## NbBi2Sb (space group P1)
r2SCAN+rVV10 results
cell volume (76 atoms): 2169 Å³

## CuInSe2 (space group P3m1)
r2SCAN meta-GGA results
volume of the conventional unit cell: 98.47 Å³
number of formula units Z: 1

## Pt2MnGa (space group Fm-3m)
SevenNet-0 (machine-learned potential) results
cell volume V (16 atoms): 241.5 Å³

## MoAlN2 (space group P4/mmm)
DFT (PBE) results
unit-cell volume: 38.85 Å³
number of formula units Z: 1
volume per atom: 9.713 Å³